First-principles data

Compound  Symmetry  Case  Functional  Remark  Result  observed
CaLa2In9  P4/mmm  neutral In vacancy (site 1 of 4), 24-atom cell  MS0  -  density of states within about 0.4 eV of the Fermi level 0.488 states/eV per atom  -
CaCdCoF₆  P3̄1c  -  r2SCAN+U  -  field gradient Vzz (Co) 9.58 ×10²¹ V/m²; field gradient's asymmetry (Co) 0.00; quadrupole coupling size (Co) 97.3 MHz; highest NQR line (Co) 20.9 MHz; field gradient Vzz (F) 7.01 ×10²¹ V/m²; field gradient's asymmetry (F) 0.60  -
1:2 ordered perovskite Ba₃ZnTa₂O₉  -  -  DFT (r2SCAN)  -  energy above hull 0.0 meV/atom; cohesive energy 6.38 eV/atom; density 7.92 g/cm³; formation energy with spin-orbit coupling -3.106 eV/atom  density 7.944 g/cm³ (hexagonal perovskite, ceramic, X-ray density)
tetragonal BaO₂  -  -  DFT (r2SCAN)  -  bulk over shear modulus 1.94; longitudinal sound speed 4.81 km/s; transverse sound speed 2.66 km/s; mean sound speed 2.96 km/s; Debye temperature 346 K; minimum lattice thermal conductivity 0.87 W/(m K)  -
ZrGeO₄  C2/c  ruthenium on the zirconium site, on 1 of 4 sublattice sites  hybrid DFT (HSE06)  doubtful: it includes the strain energy of another functional's geometry  substitution energy 10.20 eV  -
C14H23NOSi  P-1  -  r2SCAN+rVV10  -  elastic constant (C11) 15.6 GPa; elastic constant (C12) 4.3 GPa; elastic constant (C13) 6.7 GPa; elastic constant (C22) 16.5 GPa; elastic constant (C23) 7.5 GPa; elastic constant (C33) 15.8 GPa  -
Cs₃La₂DySe₆  C2/m  -  r2SCAN+rVV10  -  field gradient Vzz (La) 5.04 ×10²¹ V/m²; field gradient's asymmetry (La) 0.04; quadrupole coupling size (La) 25.1 MHz; highest NQR line (La) 5.38 MHz  -
LaY3(BO3)4  R32  -  DFT (r2SCAN)  has imaginary modes  most imaginary phonon frequency -61 cm-1; highest phonon frequency 1392 cm-1; highest longitudinal phonon frequency at gamma 1392 cm-1  -
HfO₂ glass  -  hydrogen in an interstitial position, arithmetic mean over sites  hybrid DFT (HSE06)  this method failed its lab check; a learned potential made the glass  transition level above valence band (+1/-1) 3.73 eV; transition level below conduction band (+1/-1) 1.91 eV  -
BaAg2HfSe4  I222  (001) surface, 4.2 Å film  rMS-RPBEl  doubtful: it includes the strain energy of another functional's geometry  surface energy 0.10 J/m²  -
Zr₆IrPd  I4/mmm  -  DFT (r2SCAN)  -  resistivity times mean free path along worst axis 16.9 ×10⁻¹⁶ Ω m²  -
Ca3B2S6  C2/c  -  DFT (r2SCAN)  -  highest polar longitudinal frequency 904 cm-1  -
double perovskite Sr2AlTaO6  Fm-3m  (311) surface  DFT (r2SCAN)  -  surface energy 1.47 J/m²  -
Mn₂TaTe₆  C2/m  -  r2SCAN+rVV10  -  plasma frequency 2.52 eV; rms Fermi velocity 4.11 ×10⁵ m/s; resistivity times mean free path 34.4 ×10⁻¹⁶ Ω m²; lowest plasma frequency 2.28 eV; highest plasma frequency 2.72 eV; resistivity times mean free path along best axis 30.2 ×10⁻¹⁶ Ω m²  -
Y₅Sn₄  P6₃/mcm  -  DFT (r2SCAN)  -  permittivity at 633 nm (ε1) 1.8; permittivity at 633 nm (ε2) 20  -
InGeTe glass (atomic ratio In:Ge:Te = 20:17:63)  -  -  r2SCAN+rVV10  a learned potential made the glass  mean Born charge (Ge) 2.15 e; mean Born charge (In) 3.00 e; mean Born charge (Te) -1.50 e  -
Ca(111) grown on RbErS₂(0001)  -  -  r2SCAN+rVV10  -  shortest distance across 4.71 Å; interface dipole 1.33 eV  -
AuAlSe2  P42/m  (211) surface, ending in Al over Se  r2SCAN+rVV10  -  surface energy 0.36 J/m²  -
K₃Ag₃Nb₂S₈  C2/c  -  r2SCAN+rVV10  -  formation energy -1.01 eV per atom  -
Sr₂Ti₆O₁₁N₂  Cm  -  r2SCAN shifted to the HSE06 gap  -  refractive index at 589 nm (at 20° from a) 2.32; refractive index at 589 nm (along b) 2.34; refractive index at 589 nm (at 11° from c) 2.47  -
Mg₄TeSe₂S  P4̄m2  tellurium-site vacancy, under the most favorable growth conditions for the defect  r2SCAN+rVV10 with HSE06 band edges  -  formation energy with Fermi level at valence band top (charge +2) -1.05 eV; formation energy with Fermi level at valence band top (charge +1) 0.15 eV; formation energy with Fermi level at valence band top (charge 0) 1.35 eV; formation energy with Fermi level at valence band top (charge -1) 3.80 eV; formation energy with Fermi level at valence band top (charge -2) 7.09 eV  -
Rb₅AgO₂Te  P4/mmm  -  DFT (PBEsol)  -  formation energy -1.00 eV per atom  -
GdAuSn  P6₃mc  (101̄0) facet, a half-occupied layer of Gd termination above AuSn  DFT (r2SCAN)  -  moment within spheres of topmost atoms (Gd) 7.13 μB  -
Mn₁₂Si₅  R32  -  DFT (PBEsol)  -  magnetic moment 0.95 μB per atom  -
Co₇Ir  Fm3̄m  -  DFT (r2SCAN)  metallic, and in good metals electrons carry most of the heat  electronic thermal conductivity by Wiedemann Franz at 300 K (PBEsol) 52 W/(m K); bulk over shear modulus 1.99; longitudinal sound speed 5.68 km/s; transverse sound speed 3.11 km/s; mean sound speed 3.47 km/s; Debye temperature 458 K; minimum lattice thermal conductivity 1.3 W/(m K)  -
Tl₄C₂SeS₅  C2  -  DFT (r2SCAN)  doubtful  hole mass (harmonic mean over directions) 1.343 m_e  -
Cr₂VMoO₆  R3  -  r2SCAN+U  -  nearest neighbours (Cr–O) 1.96 Å; nearest neighbours (V–O) 2.00 Å; nearest neighbours (Mo–O) 2.10 Å  -
Tm(OH)₂Cl  Pnma  -  r2SCAN+rVV10  -  rms displacement at 298 K (Tm, a) 0.090 Å; rms displacement at 298 K (Tm, b) 0.063 Å; rms displacement at 298 K (Tm, c) 0.071 Å; rms displacement at 298 K (O, a) 0.088 Å; rms displacement at 298 K (O, b) 0.085 Å; rms displacement at 298 K (O, c) 0.081 Å  -
TiZnAl  Immm  -  PET-OMAD-S (machine-learned potential)  without LO-TO splitting  highest zone-center phonon 401 cm⁻¹  -
ZnSnAs₂(110)/cubic CdS(110) heterostructure  -  -  r2SCAN+rVV10 with dielectric-dependent hybrid r2SCAN band edges  not checked against measurements  valence offset (film less substrate) 1.70 eV; conduction offset (film less substrate) -0.28 eV  -
Ag₂P₃  C2/m  phosphorus-site vacancy, Wyckoff 8j, x = 0.17, y = 0.38, z = 0.68  hybrid DFT (HSE06)  -  transition level above valence band (+1/-1) 0.70 eV; transition level below conduction band (+1/-1) 0.32 eV  -
C₃H₉Br₂IS  C2/c  -  hybrid DFT (HSE06)  -  lowest optical phonon at the zone centre (negative if imaginary) 12.13 cm⁻¹  -